DFT results

According to DFT-PBEsol, Rb3Mn2Br7 (space group I4/mmm) (remark: not the ground state) has a unit cell volume (Z = 2) of 757.7 Å³ and a volume per atom of 31.57 Å³.

At the DFT-r2SCAN level, WNiB (space group Cmcm, orthorhombic) shows a unit cell volume (12 atoms) of 124.7 Å³.

According to optPBE-vdW, Al3Ga (space group Pm-3m, cubic) has a unit cell volume of 68.62 Å³ and a number of formula units Z of 1.

At the PET-OMat-S (machine-learned potential) level, chromium nitride (space group Pnma, orthorhombic) shows a unit cell volume of 65.77 Å³ and a number of atoms in the cell of 8.

At the MACE-MPA-0 (machine-learned potential) level, Ti4TaRu (space group C2/m, monoclinic) shows a unit cell volume of 194.9 Å³, a number of formula units Z of 2 and a volume per atom of 16.24 Å³.

At the DFT-PBEsol level, AuMg4 (space group I4/mmm) shows a unit cell volume (Z = 2) of 203.6 Å³.

According to DFT-r2SCAN, orthorhombic strontium hafnate (space group Pnma, orthorhombic) has a unit cell volume (20 atoms) of 273.0 Å³.

At the AM05 level, CaH2 (space group Fm-3m) shows a unit cell volume (Z = 4) of 156.9 Å³.

At the HSEsol level, monoclinic lanthanum tantalate shows a unit cell volume of 319.0 Å³ and a number of formula units Z of 4.

According to SevenNet-0 (machine-learned potential), alpha-molybdenum diboride (space group P6/mmm, hexagonal) has a unit cell volume (Z = 1) of 26.68 Å³ and a volume per atom of 8.893 Å³.

According to DFT-r2SCAN, MgZnS2 (space group I-42d) has a unit cell volume of 337.8 Å³ and a number of formula units Z of 4.

According to PBE+D3(BJ), BiSbSe3 (space group Cm, monoclinic) has a unit cell volume (Z = 4) of 535.2 Å³ and a volume per atom of 26.76 Å³.

According to HSEsol, Mg4Be3ZnH16 (space group Pm) has a unit cell volume of 217.4 Å³ and a number of atoms in the cell of 24.

At the DFT-PBE level, CsBi2CuS4 (space group Cmc21, orthorhombic) shows a unit cell volume of 883.2 Å³ and a number of formula units Z of 4.

According to r²SCAN+rVV10, Cs3Cu2Cl5 (space group Pnma, orthorhombic) has a unit cell volume of 1224 Å³ and a number of formula units Z of 4.

At the WC level, MoPdGa (space group P-6m2, hexagonal) (remark: doubtful: the cell isn't fully relaxed) shows a unit cell volume (3 atoms) of 44.47 Å³.